Within r²SCAN+rVV10, Hg3(BH4)2Te2 (I212121) (no spin) is found to have a density of 6.28 g/cm^3 and an E_coh per atom of 2.54 eV/atom.
ordered AgAlSn1.5Ge0.5S4 (P2_1) was studied in r²SCAN+rVV10, where its density equals 4.34 g/cm^3, its formation energy with respect to competing phases equals 48 meV per atom and its E_coh per atom equals 3.94 eV/atom.
GeVTe3 (R-3) was studied in r²SCAN+rVV10, where its density equals 5.97 g/cm^3.
amorphous SiO2–ZnO (66 mol% SiO2, 34 mol% ZnO) was studied in r²SCAN+rVV10 (remark: a learned potential made the glass), where its density equals 2.99 g/cm^3.